| formula | space group | system | method | remark | result | observed |
|---|---|---|---|---|---|---|
| VCoAl | Cmcm, #63 | - | DFT-r2SCAN | - | ΔHf -0.37 eV per atom | - |
| Ca2MnPt4Ga3 | P-4m2, #115 | - | DFT-r2SCAN | - | plasma frequency ωp 2.70 eV; rms Fermi velocity ⟨v_F²⟩^(1/2) 3.84 ×10⁵ m/s; resistivity–mean free path product (ρλ) 27.7 ×10⁻¹⁶ Ω m²; plasma frequency along the direction where it is lowest 2.37 eV; highest plasma frequency ωp in any direction 2.86 eV; resistivity–mean free path product along the best axis 24.9 ×10⁻¹⁶ Ω m² | - |
| MgNiGe | Pnma, #62 | - | DFT-r2SCAN | - | one-dimensional r.m.s. amplitude of vibration of magnesium atoms at 298 K 0.100 Å; one-dimensional r.m.s. amplitude of vibration of nickel atoms at 298 K 0.090 Å; one-dimensional r.m.s. amplitude of vibration of germanium atoms at 298 K 0.083 Å | - |
| Ag2CdSiTe2Se2 | Fmm2, #42 | at a temperature of 300 K | r2SCAN+rVV10 | - | grain-interior phonon thermal conductivity parallel to a at 100 nm grain size 0.48 W/m·K; intragranular κ_lat along the b axis (grain size 100 nm) 0.48 W/m·K; lattice thermal conductivity κL of an individual 100 nm crystallite along the c axis 0.30 W/m·K | - |
| amorphous Ge37Si18Se45 | - | - | r2SCAN+rVV10 | a learned potential made the glass | density 4.209 g/cm³; elastic modulus (E) 34.681 GPa; mean coordination 3.097; bond length (mean) 2.414 Å; formation energy -0.142 eV per atom | - |
| rock-salt SnSe | Fm-3m | (111) surface, ending in half a plane of Sn over Se | r2SCAN+rVV10 | - | E_surf 0.41 J m⁻² | - |
| chalcopyrite AgGaSe2 | I-42d | - | DFT-r2SCAN | - | isotropic average of the electronic dielectric tensor 7.77 | electronic permittivity 6.8 (298 K) |
| HAsO2 | Pna2_1, #33 | - | r2SCAN+rVV10 | - | mean atoms-in-molecules (AIM) charge on H 0.64 e; mean atoms-in-molecules (AIM) charge on As 1.83 e; mean atoms-in-molecules (AIM) charge on O -1.24 e | - |
| MgAs2O6 | P-31m, #162 | - | DFT (LDA) | - | volume 10.0 A^3/atom | - |
| Hf2FeGe | P2_1/m, #11 | - | r2SCAN + spin-orbit coupling | - | orbital magnetic moment of iron with spins along the b axis 0.062 μB | - |
| ZrPO4 | Cm, #8 | - | DFT-r2SCAN | - | effective hole mass along a direction tilted 8° from the c axis 1.4 m0; mh* along b 5.9 m0; hole effective mass mh* at 8° from the (100) normal 7.7 m0 | - |
| Y2MgRh3 | P-3m1, #164 | - | DFT-r2SCAN | - | elastic stiffness C11 180 GPa; elastic stiffness C12 86.9 GPa; elastic stiffness C13 86.1 GPa; elastic stiffness C33 179 GPa; elastic stiffness C44 48.9 GPa; elastic stiffness C14 -2.7 GPa | - |